At the rVV10 level, C3H3N7Se3 (P-1) shows a unit cell volume (Z = 2) of 445.7 Å³.

At the DFT (PBE) level, LaNi₂P₂ (I4/mmm) shows a unit cell volume (Z = 2) of 155.1 Å³.

At the PET-OMat-S (machine-learned potential) level, LiMgPdSn (F4̄3m) shows a unit cell volume of 275.6 Å³, a number of formula units Z of 4 and a volume per atom of 17.23 Å³.

At the DFT (PBE) level, LiBiPb₂O₆ (P4/mmm) shows a unit cell volume of 153.5 Å³ and a number of atoms in the cell of 10.

At the SCAN level, ScIr₂In (Fm3̄m) shows a unit cell volume of 258.4 Å³ and a number of formula units Z of 4.

At the DFT (r2SCAN) level, Zr₂Zn₂Sn (Fdd2) shows a unit cell volume of 763.2 Å³ and a number of atoms in the cell of 40.

At the DFT (LDA) level, BNO₄ (I4̄) shows a unit cell volume of 92.91 Å³, a number of atoms in the cell of 12 and a volume per atom of 7.743 Å³.

According to MACE-MPA-0 (machine-learned potential), TiIr₄Al₅ (P4/mmm) has a unit cell volume (10 atoms) of 141.4 Å³ and a volume per atom of 14.14 Å³.